Crystal & Space group & Functional & Result \\
\hline
ordered W$_{0.5}$Mo$_{0.5}$Te$_{1.5}$Se$_{0.5}$ & P3m1, trigonal & r2SCAN+rVV10 & density-of-states mass of conduction electrons 1.2 m_0; effective density of states for electrons at T = 300 K 3.3e+19 cm^-3; energy offset of the second conduction band from the first 0.92 eV; effective mass of holes 0.77 m_0; hole DOS effective mass 1.2 m_0; hole effective density of states (Nv) at 300 K 3.4e+19 cm^-3 \\
Ba8ZrTi7O24 & I4mm & r²SCAN & density-of-states mass of conduction electrons 1.7 m_0; effective density of states for electrons at T = 300 K 5.3e+19 cm^-3; energy offset of the second conduction band from the first 0.29 eV; effective mass of holes 1.7 m_0; hole DOS effective mass 3.4 m_0; hole effective density of states (Nv) at 300 K 1.6e+20 cm^-3 \\
TlPuO$_{4}$ & P2$_{1}$/c, monoclinic & r²SCAN & density-of-states mass of conduction electrons 5.0 m_0; effective density of states for electrons at T = 300 K 2.8e+20 cm^-3; energy of the next same-spin conduction band above the lowest conduction band 0.08 eV; effective mass of holes 3.7 m_0; hole DOS effective mass 4.7 m_0; hole effective density of states (Nv) at 300 K 2.6e+20 cm^-3 \\
BaYbCo$_{4}$O$_{7}$ & Cc, monoclinic & r2SCAN+U & density-of-states mass of conduction electrons 18 m_0; effective density of states for electrons at T = 300 K 2e+21 cm^-3; energy of the next same-spin conduction band above the lowest conduction band 0.00 eV; energy separation to the opposite-spin conduction band minimum 2.21 eV; effective mass of holes 5.9 m_0; hole DOS effective mass 5.7 m_0 \\
C$_{10}$H$_{18}$CoN$_{2}$O$_{8}$ & P2$_{1}$/c, monoclinic & r2SCAN+rVV10 & density-of-states mass of conduction electrons 6.5 m_0; effective density of states for electrons at T = 300 K 4.1e+20 cm^-3; energy of the next same-spin conduction band above the lowest conduction band 0.00 eV; energy separation to the opposite-spin conduction band minimum 1.02 eV; effective mass of holes 8.1 m_0; hole DOS effective mass 8.9 m_0 \\
Al1 Cl6 Cs2 Na1 & Fm$\bar{3}$m & r2SCAN+rVV10 & density-of-states mass of conduction electrons 0.46 m_0; effective density of states for electrons at T = 300 K 7.7e+18 cm^-3; energy offset of the second conduction band from the first 1.86 eV; effective mass of holes 2.4 m_0; hole DOS effective mass 8.4 m_0; hole effective density of states (Nv) at 300 K 6.1e+20 cm^-3 \\
CuAsO2 & C2 & r²SCAN & density-of-states mass of conduction electrons 3.7 m_0; effective density of states for electrons at T = 300 K 1.8e+20 cm^-3; energy offset of the second conduction band from the first 0.11 eV; effective mass of holes 1.2 m_0; hole DOS effective mass 2.2 m_0; hole effective density of states (Nv) at 300 K 8.4e+19 cm^-3 \\
VC$_{10}$O$_{6}$N$_{3}$H$_{8}$ & C2, monoclinic & r2SCAN+rVV10 & density-of-states mass of conduction electrons 8.3 m_0; effective density of states for electrons at T = 300 K 6e+20 cm^-3; energy offset of the second conduction band from the first 0.42 eV; effective mass of holes 6.3 m_0; hole DOS effective mass 8.2 m_0; hole effective density of states (Nv) at 300 K 5.9e+20 cm^-3 \\